1. PtOF2 (Pca21), missing O atom: r²SCAN+rVV10 with HSE06 band edges number of unpaired electrons in the 0 charge state 0.00, number of unpaired electrons in the -1 charge state 1
2. Cd4Te3Se (R3m), Te on Cd's site, site 3a at 0 0 0.74: r²SCAN+rVV10 with HSE06 band edges number of unpaired electrons in the +2 charge state 0.00, number of unpaired electrons in the +1 charge state 1, number of unpaired electrons in the 0 charge state 0.00, number of unpaired electrons in the -1 charge state 1, number of unpaired electrons in the -2 charge state 0.00
3. AlCaSiO4F (C2/c), missing Si atom: r²SCAN with HSE06 band edges number of unpaired electrons in the -4 charge state 0.00
4. K2Zn(H2P2O7)2·2H2O (P-1), Mn-for-Zn substitution: r²SCAN with HSE06 band edges number of unpaired electrons in the +2 charge state 3, number of unpaired electrons in the +1 charge state 4, number of unpaired electrons in the 0 charge state 5
5. In3Sc2YSe6 (C2/m), Sn-for-In substitution, 2d site at (0, 0.5, 0.5): r²SCAN+rVV10 with HSE06 band edges (remark: further charges may be stable) number of unpaired electrons in the +1 charge state 0.00, number of unpaired electrons in the -1 charge state 2, number of unpaired electrons in the -3 charge state 0.00
6. Li2PdO2 (Immm), Pd vacancy: r²SCAN with HSE06 band edges (remark: further charges may be stable) number of unpaired electrons in the 0 charge state 0.00, number of unpaired electrons in the -1 charge state 1, number of unpaired electrons in the -2 charge state 0.00
7. Bi4V2O11 (Cm), interstitial H: r²SCAN with HSE06 band edges (remark: further charges may be stable; The perfect crystal gains by a distortion that a defect or a carrier set off in another calculation, so it is probably unstable at 0 K, and these numbers are for the undistorted form) number of unpaired electrons in the +1 charge state 0.00, number of unpaired electrons in the 0 charge state 1
8. sinoite (disilicon dinitride oxide), interstitial Cr atom: r²SCAN with HSE06 band edges number of unpaired electrons in the +2 charge state 4, number of unpaired electrons in the +1 charge state 5, number of unpaired electrons in the -2 charge state 2
9. Ba3ZnON2 (P4/mmm), C on N's site: r²SCAN with HSE06 band edges number of unpaired electrons in the +1 charge state 2, number of unpaired electrons in the 0 charge state 1, number of unpaired electrons in the -1 charge state 0.00
10. Ti2PbO6 (C2/m), missing Ti atom: r²SCAN with HSE06 band edges number of unpaired electrons in the +4 charge state 0.00, number of unpaired electrons in the +3 charge state 1, number of unpaired electrons in the +2 charge state 0.00, number of unpaired electrons in the +1 charge state 1, number of unpaired electrons in the 0 charge state 2, number of unpaired electrons in the -1 charge state 1
11. MoMgBa2O6 (Fm-3m), N-for-O substitution: r²SCAN with HSE06 band edges (remark: further charges may be stable) number of unpaired electrons in the +3 charge state 0.00, number of unpaired electrons in the +2 charge state 1, number of unpaired electrons in the -1 charge state 0.00
12. Cu2BaO2 (I41/amd), missing Cu atom: r²SCAN with HSE06 band edges (remark: further charges may be stable) number of unpaired electrons in the 0 charge state 1, number of unpaired electrons in the -1 charge state 0.00
13. bismuth titanate (Pc), N-for-O substitution, 2a position with (x, y, z) = (0.36, 0.48, 1.0): r²SCAN with HSE06 band edges number of unpaired electrons in the +3 charge state 0.00, number of unpaired electrons in the +2 charge state 1, number of unpaired electrons in the +1 charge state 0.00, number of unpaired electrons in the -1 charge state 0.00
14. NaBS2 (R-3c), S vacancy, site 18e at 0.24 0 0.25: r²SCAN with HSE06 band edges (remark: further charges may be stable) number of unpaired electrons in the +2 charge state 0.00, number of unpaired electrons in the +1 charge state 1, number of unpaired electrons in the 0 charge state 0.00, number of unpaired electrons in the -1 charge state 1
15. cubic barium stannate, native Sn interstitial: r²SCAN with HSE06 band edges (remark: further charges may be stable) number of unpaired electrons in the +4 charge state 0.00, number of unpaired electrons in the +3 charge state 1, number of unpaired electrons in the +2 charge state 0.00
16. LaTmO3 (Pnma), Zr on La's site: r²SCAN with HSE06 band edges number of unpaired electrons in the +1 charge state 0.00, number of unpaired electrons in the 0 charge state 1, number of unpaired electrons in the -2 charge state 1, number of unpaired electrons in the -3 charge state 0.00